Q: What does r²SCAN give for InPS2Se2 (P1)?
A: The unit-cell volume (6 atoms) is 161.5 Å³.

Q: What does r²SCAN give for tetragonal Sr2BiNbO6 (P4/mmm, no. 123)?
A: The unit-cell volume (10 atoms) is 151.4 Å³ and the volume per atom is 15.14 Å³.

Q: What does GGA-PBE give for orthorhombic Co2ZrWO8 (Amm2, no. 38) (remark: not the ground state)?
A: The unit-cell volume (24 atoms) is 337.9 Å³ and the volume per atom is 14.08 Å³.

Q: What does r²SCAN give for cubic PdPtAuBi (F-43m, no. 216)?
A: The unit-cell volume (16 atoms) is 294.2 Å³ and the volume per atom is 18.39 Å³.